We ran PET-OMAD-S (machine-learned potential) on GePb<sub>3</sub> (P-4m2, No. 115) and found that its unit-cell volume (4 atoms) is 145.6 Å³ and its volume per atom is 36.40 Å³. We ran r2SCAN+rVV10 on Mg3TeO6 (R-3) and found that its unit-cell volume (hexagonal axes, 60 atoms) is 652.2 Å³. We ran r2SCAN on Ni<sub>9</sub>Zn<sub>11</sub> (P4/m, No. 83) and found that its unit-cell volume (Z = 1) is 235.4 Å³. We ran LDA on NiTe<sub>2</sub> (P6<sub>3</sub>/mmc, No. 194) and found that its unit-cell volume is 135.6 Å³ and its number of atoms in the cell is 6. When LiFeO2 (Pna21) is calculated with r2SCAN+U, the unit-cell volume is 176.6 Å³ and the number of formula units Z is 4. When PrAgO<sub>3</sub> (R-3c, No. 167) is calculated with PBEsol, the unit-cell volume (hexagonal axes) is 391.7 Å³, the number of formula units Z is 6 and the volume per atom is 13.06 Å³. We ran PET-OMAD-S (machine-learned potential) on MoPd<sub>2</sub> (Immm, No. 71) and found that its unit-cell volume is 87.18 Å³ and its number of formula units Z is 2. We ran HSE06 on MnTcO3 (R-3) and found that its unit-cell volume (hexagonal axes) is 338.4 Å³ and its number of formula units Z is 6. We ran PET-MAD-S 1.6 (machine-learned potential) on CuIn<sub>3</sub>As<sub>2</sub>Se<sub>2</sub> (P-4m2, No. 115) and found that its unit-cell volume (8 atoms) is 211.6 Å³. We ran SevenNet-l3i5 (machine-learned potential) on SnGeSi<sub>4</sub> (Imm2, No. 44) and found that its unit-cell volume is 278.4 Å³ and its number of formula units Z is 2. When Ba<sub>2</sub>As<sub>2</sub>O<sub>7</sub> (Imma, No. 74) is calculated with r2SCAN+D3(BJ), the unit-cell volume is 571.9 Å³, the number of formula units Z is 4 and the volume per atom is 13.00 Å³. We ran PBEsol on NdNiAl (P-62m, No. 189) and found that its unit-cell volume is 168.6 Å³ and its number of atoms in the cell is 9.